DFT results

Ni3Sb on amorphous Al2O3 | r2SCAN (remark: a learned potential made the glass) | work function of the parted electrode 4.415 eV | unrelaxed work of separation 0.411 J/m²
crystalline MoVC2 in contact with a-HfO2, interfacial oxygen 4.5 nm⁻² | r2SCAN (remark: a learned potential made the glass) | work function of the parted electrode 5.455 eV
Al3Pt in contact with a-Al2O3 | r2SCAN (remark: a learned potential made the glass) | work function of the parted electrode 4.16 eV | unrelaxed work of separation 1.89 J/m²
BeMo in contact with a-ZrO2 | r2SCAN (remark: a learned potential made the glass) | work function of the parted electrode 4.064 eV | unrelaxed work of separation 2.972 J/m²
crystalline MgMo in contact with a-Al2O3 | r2SCAN (remark: a learned potential made the glass) | work function of the parted electrode 3.614 eV | unrelaxed work of separation 2.441 J/m²
crystalline Ni3Ta on amorphous Al2O3 | r2SCAN (remark: a learned potential made the glass) | work function of the parted electrode 4.366 eV | unrelaxed work of separation 2.826 J/m²
Co3Sc in contact with a-ZrO2 | r2SCAN (remark: a learned potential made the glass) | work function of the parted electrode 3.377 eV | unrelaxed work of separation 3.475 J/m²
Re3Nb in contact with a-ZrO2 | r2SCAN (remark: a learned potential made the glass) | work function of the parted electrode 4.019 eV | unrelaxed work of separation 3.133 J/m²